Computed values

[DFT (PBEsol)] Cs₃TcO₄ in #121: unit-cell volume = 375.5 Å³, number of formula units Z = 2
[PET-OMAD-S (machine-learned potential)] ZrTi₃N₄ in #12: unit-cell volume = 159.2 Å³, number of atoms in the cell = 16
[DFT (PBEsol)] MgCd3SSe3 in P1: unit-cell volume = 214.4 Å³, number of atoms in the cell = 8
[r2SCAN meta-GGA] TiNbW₂C₃ in #8: unit-cell volume = 162.5 Å³, number of atoms in the cell = 14
[DFT (PBEsol)] HfZr₂SiO₈ in #25: unit-cell volume = 126.2 Å³, number of atoms in the cell = 12
[DFT (PBEsol)] Zn₂SeTe in #160: unit-cell volume (hexagonal axes) = 301.3 Å³, number of formula units Z = 3
[r2SCAN meta-GGA] NaHf₃P₄ in #166: unit-cell volume (hexagonal axes, Z = 3) = 476.9 Å³, volume per atom = 19.87 Å³
[r2SCAN+rVV10] CsFeZrTe₃ in #63: unit-cell volume (Z = 4) = 767.5 Å³
[r2SCAN+rVV10] PdIBr in #14: unit-cell volume (12 atoms) = 345.4 Å³
[MACE-MPA-0 (machine-learned potential)] Rb₂AgAuTe₂ in #187: unit-cell volume (Z = 1) = 214.6 Å³
[MACE-MPA-0 (machine-learned potential)] Ga₃Al₂As₂Sb₃ in #119: unit-cell volume = 543.5 Å³, number of atoms in the cell = 20, volume per atom = 27.18 Å³
[PET-OMAD-S (machine-learned potential)] Sc₂GaN₃ in #164: unit-cell volume (6 atoms) = 63.33 Å³, volume per atom = 10.56 Å³
[HSE06 hybrid DFT] RbGeCl₃ in #11: unit-cell volume = 333.0 Å³, number of formula units Z = 2
[r2SCAN meta-GGA] CoPtN in #123: unit-cell volume = 32.85 Å³, number of atoms in the cell = 3
[rev-vdW-DF2] Lu₂CSe in #166: unit-cell volume (hexagonal axes) = 220.3 Å³, number of atoms in the cell = 12, volume per atom = 18.36 Å³
[r2SCAN meta-GGA] La₂C₂F in #12: unit-cell volume = 176.5 Å³, number of atoms in the cell = 10
[PET-OMat-S (machine-learned potential)] Pb₂MgS₃ in #164: unit-cell volume = 143.1 Å³, number of atoms in the cell = 6
[r2SCAN meta-GGA] YMnSnO in P21/m: unit-cell volume (Z = 2) = 158.2 Å³
[revPBE] Sr₂TiPbO₆ in #225: unit-cell volume (40 atoms) = 563.9 Å³
[r2SCAN+U+rVV10] Fe7Si3O10(OH)8 in P1: unit-cell volume (Z = 1) = 366.8 Å³
[r2SCAN meta-GGA] Ti₃Nb₂C₃N₂ in #160: unit-cell volume (hexagonal axes) = 309.0 Å³, number of formula units Z = 3, volume per atom = 10.30 Å³
[DFT (PBEsol)] Au₃In₄Sn₂ in #156: unit-cell volume = 214.2 Å³, number of formula units Z = 1, volume per atom = 23.79 Å³
[DFT (PBEsol)] VNbO₄ in #35: unit-cell volume = 129.2 Å³, number of atoms in the cell = 12
[r2SCAN meta-GGA] TiGaAlGe in #119: unit-cell volume = 123.1 Å³, number of formula units Z = 2